C40 niobium disilicide (NbSi2) (P6₄22) / PBEsol / minimum optical phonon frequency ω_min at the Γ point (imaginary modes negative): 141.9 1/cm / mean coefficient of linear thermal expansion at T = 300 K: 6.902 ppm/°C / average Grüneisen parameter at 300 K: 1.539 / C_p at 300 K: 65.85 J/(mol K) / standard entropy at 298.15 K: 63.75 J/(mol K); vs experimental value: linear thermal expansion coefficient = 8.4 10⁻⁶/K (298 K), heat capacity = 64.6 J/(mol K) (298.15 K), standard entropy = 69.9 J/(mol K) (hexagonal, 298 K)
cubic perovskite cesium cadmium fluoride (CsCdF3) / PBEsol / minimum optical phonon frequency ω_min at the Γ point (imaginary modes negative): 77.25 1/cm / mean coefficient of linear thermal expansion at T = 300 K: 13.62 ppm/°C / average Grüneisen parameter at 300 K: 1.200 / C_p at 300 K: 117.70 J/(mol K) / standard entropy at 298.15 K: 183.00 J/(mol K)
cubic Na₃LiTe₂ (Pn3̄m) / PET-OMAD-S (machine-learned potential) / mean coefficient of linear thermal expansion at T = 300 K: 45.94 ppm/°C / average Grüneisen parameter at 300 K: 2.128 / C_p at 300 K: 156.78 J/(mol K) / standard entropy at 298.15 K: 244.92 J/(mol K)
cubic LiNi₂Si (Fm3̄m), element: Ni / r²SCAN, harmonic, at constant volume / lattice specific heat at 298 K in the harmonic approximation (r2SCAN): 82.8 J/(mol K)
face-centered cubic lead (Pb) / PBEsol / mean coefficient of linear thermal expansion at T = 300 K: 23.68 ppm/°C / average Grüneisen parameter at 300 K: 2.390 / C_p at 300 K: 26.46 J/(mol K) / standard entropy at 298.15 K: 62.20 J/(mol K); vs experimental value: linear thermal expansion coefficient = 28.9 10⁻⁶/K (293 K), Grüneisen parameter = 2.73 (fcc), heat capacity = 26.4 J/(mol K) (293 to 373 K, mean over range), standard entropy = 64.81 J/(mol K) (298.15 K)
rhombohedral K₄Cu₃Sn₂₀ (R3), element: K / a learned potential, harmonic, on a structure that the potential relaxed and DFT didn't / first phononic band gap edge ratio from a machine-learned interatomic potential (upper/lower, 1 when there is no gap): 1.05 / MLIP zero-point energy E_ZPE: 19.6 meV atom⁻¹ / vibrational entropy at 298 K from a machine-learning potential: 1261 J/(mol K) / centroid of the K partial VDOS from a machine-learned force field (MLFF): 72 1/cm / √⟨u²⟩ per Cartesian direction for K at T = 298 K (machine-learned force field): 0.235 Å
PaIr3 (Pm-3m) / PBEsol, quasi-harmonic to first order, at constant pressure / isobaric heat capacity C_p at 300 K (PBEsol): 98.8 J/(mol K)
NbIr3 (Pm-3m) / PBEsol, quasi-harmonic to first order, at constant pressure / isobaric heat capacity C_p at 300 K (PBEsol): 97.2 J/(mol K)
tetragonal LiNi₃O₄ (I4/mmm) / PBEsol, harmonic / ω_upper/ω_lower for the first phonon band gap (PBEsol, 1 if none): 1.07 / zero-point vibrational energy calculated with PBEsol: 58.4 meV atom⁻¹ / vibrational entropy at 298 K (PBEsol): 152.0 J/(mol K) / harmonic lattice specific heat at 298 K computed with the PBEsol functional: 163.2 J/(mol K)
orthorhombic KZrBO₄ (Pnma) / a learned potential, harmonic, on a structure that the potential relaxed and DFT didn't / first phononic band gap edge ratio from a machine-learned interatomic potential (upper/lower, 1 when there is no gap): 1.07 / MLIP zero-point energy E_ZPE: 83.5 meV atom⁻¹ / vibrational entropy at 298 K from a machine-learning potential: 135.8 J/(mol K)
K2HF (P4/mmm) / PBE / mean coefficient of linear thermal expansion at T = 300 K: 40.07 ppm/°C / average Grüneisen parameter at 300 K: 1.511 / C_p at 300 K: 88.76 J/(mol K) / standard entropy at 298.15 K: 121.88 J/(mol K)
Sr2TiNbO5S (P4mm) / PBEsol, harmonic, at constant volume / harmonic lattice specific heat at 298 K computed with the PBEsol functional: 206 J/(mol K)
B19 MoPt / PBEsol / minimum optical phonon frequency ω_min at the Γ point (imaginary modes negative): 97.39 1/cm / mean coefficient of linear thermal expansion at T = 300 K: 6.528 ppm/°C / average Grüneisen parameter at 300 K: 2.237 / C_p at 300 K: 48.70 J/(mol K) / standard entropy at 298.15 K: 65.24 J/(mol K)
SrIn2Ga2 (I4/mmm), element: Sr / PBEsol, harmonic, at constant volume / harmonic lattice specific heat at 298 K computed with the PBEsol functional: 121.5 J/(mol K)
tetragonal LaPd₂As₂ (P4/nmm), element: La / PBEsol, harmonic / ω_upper/ω_lower for the first phonon band gap (PBEsol, 1 if none): 1 / zero-point vibrational energy calculated with PBEsol: 24.8 meV atom⁻¹ / vibrational entropy at 298 K (PBEsol): 196.0 J/(mol K) / harmonic lattice specific heat at 298 K computed with the PBEsol functional: 119.5 J/(mol K) / average La vibrational frequency (PBEsol): 96 1/cm / one-dimensional root mean square displacement of lanthanum atoms at 298 K (PBEsol): 0.085 Å
tetragonal Zr₂Co (I4/mcm) / PBEsol, quasi-harmonic to first order, at constant pressure, with the electrons' part, if any / isobaric heat capacity C_p at 300 K (PBEsol): 75.3 J/(mol K)
orthorhombic CaAg₂Tl (Pmma) / PET-MAD, harmonic, at constant volume, on a structure that the potential relaxed and DFT didn't / MLIP harmonic C_V(298 K): 97.6 J/(mol K)
orthorhombic Sc₂NiAs (Amm2) / r²SCAN, harmonic / entropy of lattice vibrations at 298 K at the r2SCAN level: 124.4 J/(mol K) / r2SCAN minimum phonon frequency ω_min over cell-doubling modes (< 0 if imaginary): 36 1/cm / frequency of the top phonon branch at Γ at the r2SCAN level, ignoring LO-TO splitting: 257 1/cm / r2SCAN phonon frequency averaged over all modes: 177 1/cm / zero-point energy (ZPE) calculated with r2SCAN: 32.9 meV atom⁻¹ / max. imag. phonon freq. (r2SCAN, listed as negative, 0 if none): 0 1/cm
cubic ZnCoFe₄O₈ (F4̄3m), element: Fe / PET-OMat, harmonic, on a structure that the potential relaxed and DFT didn't / first phononic band gap edge ratio from a machine-learned interatomic potential (upper/lower, 1 when there is no gap): 1 / MLIP zero-point energy E_ZPE: 63.3 meV atom⁻¹ / vibrational entropy at 298 K from a machine-learning potential: 260 J/(mol K) / centroid of the Fe partial VDOS from a machine-learned force field (MLFF): 246 1/cm / average Fe force constant (MLIP): 241 N/m / √⟨u²⟩ per Cartesian direction for Fe at T = 0 K (machine-learned force field): 0.0392 Å
hexagonal Lu₂Rh₃Ge (P6₃/mmc) / PBEsol, harmonic / ω_upper/ω_lower for the first phonon band gap (PBEsol, 1 if none): 1 / zero-point vibrational energy calculated with PBEsol: 25.4 meV atom⁻¹ / vibrational entropy at 298 K (PBEsol): 229.2 J/(mol K)
NaTl-type LiZn / PBEsol / minimum optical phonon frequency ω_min at the Γ point (imaginary modes negative): 149.4 1/cm / mean coefficient of linear thermal expansion at T = 300 K: 27.28 ppm/°C / average Grüneisen parameter at 300 K: 1.481 / C_p at 300 K: 46.40 J/(mol K) / standard entropy at 298.15 K: 57.90 J/(mol K)
hexagonal RuIr (P6̄m2) / PBEsol / minimum optical phonon frequency ω_min at the Γ point (imaginary modes negative): 169.8 1/cm / mean coefficient of linear thermal expansion at T = 300 K: 5.896 ppm/°C / basal-plane linear expansion coefficient α_⊥ at 300 K: 4.953 ppm/°C / linear thermal expansion coefficient parallel to the c axis at 300 K: 7.780 ppm/°C / average Grüneisen parameter at 300 K: 2.260 / C_p at 300 K: 48.68 J/(mol K)
aluminum (Al) / PBEsol / mean coefficient of linear thermal expansion at T = 300 K: 19.65 ppm/°C / average Grüneisen parameter at 300 K: 2.055 / C_p at 300 K: 23.86 J/(mol K) / standard entropy at 298.15 K: 26.89 J/(mol K); vs experimental value: linear thermal expansion coefficient = 23.5 10⁻⁶/K (99.8% purity), Grüneisen parameter = 2.09 (standard conditions), heat capacity = 24.4 J/(mol K) (293 K), standard entropy = 28.3 J/(mol K) (fcc, 298 K)
rhombohedral CsLuS₂ (R3̄m) / PBEsol / standard entropy at 298.15 K: 150.32 J/(mol K)